We ran r²SCAN on CdHfO$_{8}$P$_{2}$ (C2/m) and found that its r2SCAN gap without the coupling is 4.41 eV.